Computed values

Sc2HfGa6 (P6/mmm) by r2SCAN meta-GGA => C11 180 GPa, C12 60.4 GPa, C13 81.9 GPa, C33 116 GPa, C44 84.3 GPa
MgCo₃B₂ (P6₄22) by r2SCAN meta-GGA (remark: metallic, and in good metals electrons carry most of the heat) => bulk-to-shear modulus ratio 2.26, longitudinal sound velocity 7.08 km s⁻¹, S-wave velocity VS 3.74 km s⁻¹, vm 4.18 km s⁻¹, Debye temperature θD 580 K, minimum lattice contribution to the thermal conductivity 1.8 W/(m K)
Ag₂Au₆Sb (C2/m) by r2SCAN meta-GGA => DOS(EF) 0.34 per eV per atom
Ga₂SnTe (I4̄2d) by strained cells' levels (r2SCAN, without spin-orbit coupling) => hole deformation potential Ξh 1.8 eV
ScGeTe₃ (P2₁/m) by r2SCAN+rVV10 => DOS(EF) 0.48 per eV per atom
TiPdAu₄ (P2₁/m) by r2SCAN meta-GGA => titanium electric field gradient (Vzz) 2.71 ×10²¹ V/m², quadrupole asymmetry parameter for titanium 0.21, magnitude of CQ(Ti) 16.2 MHz, highest ν_NQR(Ti) 3.45 MHz, palladium electric field gradient (Vzz) 9.21 ×10²¹ V/m², quadrupole asymmetry parameter for palladium 0.13
Sn2H2Cl4 (P21/c) by HSE06+BSE => binding energy of the lowest Q = 0 exciton 1.055 eV, lowest dipole-allowed exciton energy 3.405 eV, RI at 589 nm (incl. excitons) 2.088
CuInZrSeS₂ (Cmcm), holes by r2SCAN with spin–orbit coupling (remark: The undoped crystal's own electrons and holes change the coefficient by 10 μV/K or more up to 10¹⁸ per cm³ at 600 K and up to 10¹⁹ at 900 K, and the second set's often at heavier doping and lower temperature too. Those values hang on the gap, and on giving electrons and holes the same relaxation time. r2SCAN usually makes a gap too narrow) => absolute Seebeck coefficient S(T = 900 K) at doping level N = 1e+18 cm⁻³ 1 uV/K, absolute Seebeck coefficient S(T = 900 K) at doping level N = 1e+19 cm⁻³ 279 uV/K, absolute Seebeck coefficient S(T = 900 K) at doping level N = 1e+20 cm⁻³ 300 uV/K, absolute Seebeck coefficient S(T = 900 K) at doping level N = 1e+21 cm⁻³ 122 uV/K